Sc2Te2Se (space group C2/m) by r2SCAN+rVV10 → total magnetic moment 0.00 μB/formula unit
Nb2In2C (space group R-3m) by r2SCAN meta-GGA → total magnetic moment 0.00 μB/formula unit
VSnO4 (space group Cmmm) by vdW-DF-C09 → total magnetic moment 1.00 μB/formula unit
Sr4MnAs4 (space group P42/nmc) by r2SCAN+rVV10 → total magnetic moment 3.00 μB/formula unit
Fe3CoPt3Ni5 (space group Pmmm) by WC (remark: another spin order may be lower) → total magnetic moment 14.87 μB/formula unit
MgAl2As2 (space group R-3m) by r2SCAN+rVV10 → total magnetic moment 0.00 μB/formula unit
MnWPt10 (space group C2/m) by r2SCAN meta-GGA (remark: not the ground state) → total magnetic moment 5.12 μB/formula unit
Hf12Re3Os6Ag5 (space group Cmmm) by r2SCAN meta-GGA → total magnetic moment 0.00 μB/formula unit